crystal; symmetry; functional; volume of the conventional unit cell (hexagonal axes, 12 atoms) [Å³]; volume per atom [Å³]
rhombohedral Sn2SiC; #160; LDA; 228.4; 19.03